DFT results

| Crystal | Symmetry | System | Theory | Remark | Result | measured |
|---|---|---|---|---|---|---|
| Nb5Ti5Si6 | Cm | neutral vacancy on the Si sublattice (VSi) (site 1 of 4), 48-atom cell | HSE12 | - | density of states within about 0.4 eV of the Fermi energy 0.495 states/eV per atom | - |
| GaWCl6 | F-43m | - | HSE06 | - | density of states within about 0.2 eV of the Fermi energy 0.899 states/eV per atom | - |
| MnTa3S6 | P6322 | - | r²SCAN | - | calculated band-gap energy 0.00 eV | band gap = 0 eV (metallic, no gap) |
| Mo2SeS3 | P-6m2 | vacancy on the Se sublattice (VSe) | r2SCAN+rVV10 with HSE06 band edges | - | N_unpaired (q = 0) 0.00; N_unpaired (q = -1) 1; N_unpaired (q = -2) 0.00 | - |
| HfK2H6 | P-62m | vacancy on the H sublattice (VH), site 3g at 0.69 0 0.5 | DD-RSH-CAM | - | donor level (+1/0) above Ev 3.53 eV; donor level (+1/0) below Ec 2.60 eV; acceptor level (0/-1) above Ev 5.42 eV; acceptor level (0/-1) below Ec 0.71 eV | - |
| NpGaIn2Cl6 | R3 | - | r2SCAN+U | - | μ_Np 3.69 μB | - |
| junction between In0.6875Ga0.3125As0.4375Sb0.5625 and In0.25Al0.75As0.625Sb0.375, strained to InAs (001) | - | - | HSE06 with spin–orbit coupling | - | conduction band offset ΔEc (positive if lower in In0.6875Ga0.3125As0.4375Sb0.5625) 0.738 eV; valence band offset ΔEv (positive if lower in In0.25Al0.75As0.625Sb0.375) 0.398 eV; calculated Eg(In0.6875Ga0.3125As0.4375Sb0.5625) 0.131 eV; calculated Eg(In0.25Al0.75As0.625Sb0.375) 1.268 eV | - |
| CdKAs | P4/nmm | at 300 K | r2SCAN+rVV10 | - | lattice thermal conductivity κL 2.1 W/(m K); isotope-pure lattice thermal conductivity (LTC) 2.1 W/(m K); κph with boundary scattering for 100 nm grains 1.5 W/(m K); phonon thermal diffusivity Dph 1.4 mm²/s; constant-volume volumetric heat capacity ρc_v 1.50 MJ/(m³ K); anharmonic phonon linewidth as a percentage of phonon frequency (weighted by heat capacity) 2.8 | - |
| AgCuF4 | P21/c | - | r²SCAN | - | stiffness coefficient c46 -4.2 GPa | - |
| CsLiCl2F8 | C2/m | - | r2SCAN shifted to the HSE06 gap | - | principal refractive index at 589 nm (38° from a) 1.37; n (λ = 589 nm, E at 42° to c) 1.81; refractive index nb at 589 nm 1.83 | - |
| Ga2Ba5Ge | I4/mcm | - | r²SCAN | - | cell volume per atom 39.1 Å³ per atom | - |
| NiBiO3 | R3 | - | r2SCAN+U | - | averaged Bi self-IFC 279 N/m; averaged Ni self-IFC 183 N/m; averaged O self-IFC 152 N/m | - |
| HfSiO4 | I4_1/amd | substitutional F on the O site (FO), in the growth that favours it most | r2SCAN with HSE06 band edges | - | charge-state +1 formation energy (EF at the VB maximum) -3.30 eV; charge-state -1 formation energy (EF at the VB maximum) 7.49 eV | - |
| Sc6P2TeSe3 | C2/m | - | r²SCAN | - | ρ × λ (worst axis) 68.7 ×10⁻¹⁶ Ω m² | - |
| InV2 | I4/mmm | (110) facet, 4.5 Å film | TM | - | surface energy 2.08 J/m² | - |
| Dy2OS2 | Pnma | interstitial Dy | r2SCAN with HSE06 band edges | 4f levels left out | triple donor level (+3/+2) above Ev 2.12 eV; triple donor level (+3/+2) below Ec 1.01 eV; double donor level (+2/+1) above Ev 2.69 eV; double donor level (+2/+1) below Ec 0.44 eV; donor level (+1/0) above Ev 3.00 eV; donor level (+1/0) below Ec 0.13 eV | - |